First-principles data

Within r2SCAN+rVV10 shifted to the HSE06 gap, C7H5BrO2 (#14) is found to have an index of refraction for b-polarized light (589 nm) of 1.78, a n(589 nm) at 7° from the a axis of 2.00 and a 589 nm index of refraction with vibration direction nearly normal to (001) of 2.12.
the Ir(111)/La2SiO5(−101) interface was studied in r2SCAN+rVV10, where its interfacial separation equals 2.08 angstrom.
Within r2SCAN + spin-orbit coupling, MoO3 (molybdic oxide) (#7) is found to have an intrinsic Seebeck coefficient at 900 K with DOS scattering of -613 μV/K.
Within r2SCAN+rVV10+SOC, Y3Ta6ON11 (#8) (distant dopant pair) (remark: doubtful: it includes the strain energy of another functional's geometry) is found to have a pair interaction energy (negative = attractive) of 1.134 eV.
RbGeCl5 (#44) was studied in r2SCAN+rVV10 shifted to the HSE06 gap, where its direct absorption onset at α = 1 μm⁻¹ equals 4.35 eV, its computed absorption onset relative to the band gap equals 0.23 eV, its direct absorption onset at α = 10 μm⁻¹ equals 4.85 eV, its direct optical absorption coefficient α at λ = 589 nm equals 0.00 per μm and its ideal solar cell efficiency for a 0.5 μm thick absorber with direct absorption only equals 0.0 %.
Within DFT-r2SCAN, VW7 (R-3m) is found to have a 3d orbital population per V atom (occupied states) of 3.9, a V 3d-band center vs. EF (occupied states) of -1.91 eV, a 5d orbital population per W atom (occupied states) of 4.9 and a W 5d-band center vs. EF (occupied states) of -3.01 eV.
Within r2SCAN+rVV10, Rb2SnAs2 (#72) (at T = 300 K) is found to have a κ_lat of 0.88 W/m-K, a phonon thermal conductivity of the isotopically pure crystal of 0.88 W/m-K, a lattice thermal conductivity at a grain size of 100 nm of 0.74 W/m-K, a lattice contribution to the thermal diffusivity of 0.78 mm²/s, a ρc_v of 1.12 MJ/(m³ K) and an anharmonic phonon line width in % of frequency (heat-capacity-weighted average) of 3.8.
Nd2Mn3Cu9As7 (P-6) was studied in DFT-r2SCAN, where its heat of formation equals -0.46 eV atom⁻¹.
MgB2C2 (#64) was studied in DFT-r2SCAN, where its computed Eg (direct) equals 1.46 eV.
a-In–As–Sb–Se (9 at.% In, 29 at.% As, 10 at.% Sb and 52 at.% Se) was studied in r2SCAN with HSE06's shift (remark: a learned potential made the glass), where its RI at 1550 nm equals 3.140.
Within DFT-r2SCAN, Ca3Zn3Al (Cmcm) is found to have a cell volume per atom of 23.8 Å³ per atom.
Within DFT-HSE06, a (11-20)-oriented surface of RbTlS (#156) (8.6 Å thick layer) is found to have a surface energy per unit area of 0.19 J/m².